Computed values

compound; symmetry; method; result
rhombohedral BaCs4I6; R-3c, No. 167; SCAN; "unit-cell volume (hexagonal axes) 3598 Å³; number of atoms in the cell 66"
rhombohedral Be12Cu5Y2; R3m, No. 160; DFT (PBE); unit-cell volume (hexagonal axes, Z = 3) 639.5 Å³
stannite-type Ag2S4SnZn; -; DFT-LDA; "unit-cell volume 343.4 Å³; number of atoms in the cell 16"
orthorhombic GeMnTi; Pnma, No. 62; r2SCAN meta-GGA; "unit-cell volume 181.4 Å³; number of formula units Z 4"
CsRbCd2SbAs; P1; DFT (PBEsol); "unit-cell volume 771.1 Å³; number of atoms in the cell 24"
monoclinic As3O2PTe4; Cm, No. 8; rVV10; "unit-cell volume 525.0 Å³; number of formula units Z 2"
tetragonal FeIn3Ir4; P4/mmm, No. 123; DFT (PBEsol); unit-cell volume (8 atoms) 125.9 Å³
monoclinic MoW7; C2/m, No. 12; SevenNet-0 (machine-learned potential); "unit-cell volume 259.1 Å³; number of formula units Z 2"